First-principles data

Crystal & Symmetry & Method & Unit-cell volume [Å³] & Number of formula units Z \\
\hline
SnSi$_4$Ge$_5$ & I$\bar{4}$m2 & PBE & 470.1 & 2 \\
Ga$_2$CuIn & P4/mmm & LDA & 66.71 & 1 \\